cesium chromium selenide (CsCrSe$_{2}$) (Fd$\bar{3}$m) by GGA-PBE → unit cell volume 1720 Å³, number of formula units Z 16, volume per atom 26.88 Å³